Computed values

1. SnK₂STe₂ (space group P3m1, #156): DFT (PBEsol) cell volume 189.7 Å³, number of formula units Z 1
2. AgAuCa₂ (space group P4/mmm, #123): HSE12s cell volume 101.6 Å³, number of atoms in the cell 4, volume per atom 25.41 Å³
3. sodium monoxide (Na₂O) (space group Pn-3m, #224): PET-MAD-S 1.6 (machine-learned potential) cell volume 123.0 Å³, number of formula units Z 2, volume per atom 20.50 Å³
4. EuSnSeTe (space group R-3m): DFT (PBEsol) cell volume (hexagonal axes, Z = 6) 711.4 Å³
5. W₈Cu₇PbO₃₂ (space group C2, #5): r²SCAN+U cell volume (96 atoms) 1096 Å³, volume per atom 11.42 Å³
6. V₂TiHfO₈ (space group Cmm2, #35): r2SCAN meta-GGA cell volume 256.8 Å³, number of formula units Z 2
7. Al2Se2S (space group Cm): rVV10 cell volume (Z = 4) 450.2 Å³
8. Ge₂Si (space group Imma, #74): r2SCAN meta-GGA cell volume (Z = 4) 262.0 Å³
9. PdCs₃H₅ (space group P4/mbm, #127): r2SCAN meta-GGA cell volume (18 atoms) 414.0 Å³
10. PdK₂C₂ (space group Fddd, #70): r²SCAN+rVV10 cell volume (40 atoms) 941.2 Å³
11. ZrSi₂Ge₃ (space group P3m1, #156): PET-OMAD-S (machine-learned potential) cell volume (Z = 2) 277.0 Å³
12. CuSc₂Hf (space group P4/mmm, #123): PET-OMat-S (machine-learned potential) cell volume (Z = 1) 80.64 Å³
13. WCrO6 (space group P4/mmm): DFT (PBEsol) cell volume (8 atoms) 102.4 Å³
14. V₃Zr (space group P4/nmm, #129): MS1 cell volume 126.8 Å³, number of formula units Z 2, volume per atom 15.85 Å³
15. HoNdCl₃ (space group C2/m, #12): r²SCAN+rVV10 cell volume 531.8 Å³, number of formula units Z 4
16. Al₃InP₄ (space group P2₁, #4): r²SCANh cell volume 345.8 Å³, number of atoms in the cell 16, volume per atom 21.61 Å³